| Compound | Symmetry | Case | Theory | Result |
|---|---|---|---|---|
| Sr5CaAl2O8F2 | Fmm2 | electrons | HSE06+SOC | S (300 K, doping 1e+18 cm⁻³) -378 μV K⁻¹; S (300 K, doping 1e+19 cm⁻³) -190 μV K⁻¹; S (300 K, doping 1e+20 cm⁻³) -56 μV K⁻¹ |
| ClLuO4W | P-1 | hole transport | HSE06+SOC | peak τ-scaled power factor σS²/τ at 300 K 23 ×10¹⁰ W/(m K² s); peak τ-scaled power factor σS²/τ at 600 K 31 ×10¹⁰ W/(m K² s); peak τ-scaled power factor σS²/τ at 900 K 33 ×10¹⁰ W/(m K² s) |